Calculated properties

CoF7NiSc [Pna21] / r²SCAN+U+rVV10 / magnetic moment: 0.00 μB/formula unit